When Ir6Zn5Si in Immm (species: O2) is calculated with r2SCAN meta-GGA, the exothermicity of the O2 uptake reaction is 7.27 eV per molecule and the relative mass taken up as O2 in the first step is 2.1 %.

We ran r²SCAN+U on MnScO3 in P21/c and found that its bulk-to-shear modulus ratio is 1.92, its longitudinal sound velocity vL is 7.06 km/s, its speed of sound (transverse waves) is 3.91 km/s, its average sound velocity is 4.36 km/s, its characteristic Debye temperature Θ is 592 K and its κ_min is 1.7 W/(m·K).

We ran HISS on Sr2As2O2Te3 in C2/m and found that its effective mass of electrons is 0.29 mₑ.

We ran AM05 on Ta6FeSb2 in P-62m and found that its D(E) averaged from about 0.2 eV below to about 0.2 eV above EF is 0.592 states/eV per atom.